First-principles data

rock-salt CaS, Ca vacancy hopping, charge state -2 by RPA+ on HSE06's orbitals (remark: not checked against measurements) => energy barrier of the shortest elementary jump (4.03 Å) 1.96 eV
HfO2 (Pca21), Pd migration by the interstitial mechanism, polar orthorhombic, charge +2 by HSE06 => migration barrier height along [0 0 1] 2.14 eV
bixbyite In2O3, migration of the Zr interstitial, charge state +4 by r2SCAN (remark: In r2SCAN a form with the displaced host atom further from the guest, or the host further rearranged, lies up to 0.8 eV below the lowest compact form; The lowest form's or the saddle's largest moves, in the smaller cell and then in HSE06, add up to over 0.8 Å, so HSE06's value is less sure) => barrier to long-range migration in three dimensions 1.69 eV
β-Ga2O3, O vacancy hopping, charge state +2 by r2SCAN (remark: not checked against measurements) => hopping barrier ΔE_mig (single hop, 3rd shortest distance, d = 2.81 Å) 2.00 eV
zinc-blende ZnS, Zn-vacancy-assisted migration of Zn-site Li, charge state -3 by r2SCAN (remark: The guest and the vacancy have formal charges of one sign, so they may repel, and be kept together only by the definition) => barrier to long-range migration in three dimensions 1.20 eV, maximum saddle-point energy of jumps in which the solute moves 0.53 eV
bulk 2H-WSe2, migration of the N interstitial, charge state -1 by HSE06 => (0 0 1) in-plane migration barrier 2.61 eV
BN (P63/mmc), Cu migration by the interstitial mechanism, hexagonal, charge +1 by HSE06 (remark: The lowest form's or the saddle's largest moves, in the smaller cell and then in HSE06, add up to over 0.8 Å, so HSE06's value is less sure) => (0 0 1) in-plane migration barrier 0.04 eV
anatase TiO2, migration of the Na interstitial, charge state +1 by HSE06 => barrier to long-range migration in three dimensions 0.49 eV